According to r2SCAN, Ge1 Ru4 V3 [Pmmm] has an unscreened free-carrier plasma energy ħω_p of 3.87 eV, a lowest principal unscreened plasma frequency of 2.36 eV, a first (lowest) plasmon energy of 17.77 eV, a fraction of incident sunlight absorbed by an opaque specimen of 40 %, a T_lum (film thickness 10 nm) of 12 % and a hyperbolic spectral bandwidth Δ(ħω) of 0.00 eV.
According to r2SCAN, CuRhIrS4 [Imma] has an unscreened free-carrier plasma energy ħω_p of 2.05 eV, a lowest principal unscreened plasma frequency of 1.89 eV, a first (lowest) plasmon energy of 21.69 eV, a fraction of incident sunlight absorbed by an opaque specimen of 63 %, a T_lum (film thickness 10 nm) of 35 % and a hyperbolic spectral bandwidth Δ(ħω) of 0.00 eV.
At the r2SCAN level, Au2 In3 [P63/mmc] shows an unscreened free-carrier plasma energy ħω_p of 6.41 eV, a lowest principal unscreened plasma frequency of 5.34 eV, a first (lowest) plasmon energy of 10.08 eV, a plasmonic quality factor −ε_1/ε_2 at 633 nm of 0.73, a fraction of incident sunlight absorbed by an opaque specimen of 23 % and a T_lum (film thickness 10 nm) of 16 %.
At the r2SCAN level, B6 Dy2 Re1 [Pbam] shows an unscreened free-carrier plasma energy ħω_p of 2.34 eV, a lowest principal unscreened plasma frequency of 1.31 eV, a first (lowest) plasmon energy of 19.27 eV, a fraction of incident sunlight absorbed by an opaque specimen of 56 %, a T_lum (film thickness 10 nm) of 31 % and a hyperbolic spectral bandwidth Δ(ħω) of 0.00 eV.